Pd8AuSe2 (Cm) was studied in r2SCAN, where its elastic constant C44 equals 37.2 GPa, its elastic constant C55 equals 20.8 GPa, its elastic constant C66 equals 36.7 GPa, its elastic constant C15 equals -6.5 GPa, its elastic constant C25 equals 14.7 GPa and its elastic constant C35 equals -3.5 GPa. Within r2SCAN, Pd8Al2Sb (C2/m) is found to have an elastic constant C11 of 146 GPa, an elastic constant C12 of 121 GPa, an elastic constant C13 of 120 GPa, an elastic constant C22 of 210 GPa, an elastic constant C23 of 153 GPa and an elastic constant C33 of 213 GPa. Within r2SCAN, MgIr2Sn2 (Pmmn) is found to have an elastic constant C11 of 222 GPa, an elastic constant C12 of 104 GPa, an elastic constant C13 of 131 GPa, an elastic constant C22 of 211 GPa, an elastic constant C23 of 88.4 GPa and an elastic constant C33 of 189 GPa. NiPdRhS4 (Imma) was studied in r2SCAN, where its elastic constant C44 equals 34.1 GPa, its elastic constant C55 equals 35.5 GPa and its elastic constant C66 equals 27.6 GPa.